{"formula": "Ag₃Ba₄", "sg": "I-43d", "xc": "r2SCAN+rVV10", "unit-cell volume [Å³]": 1069, "number of atoms in the cell": 28}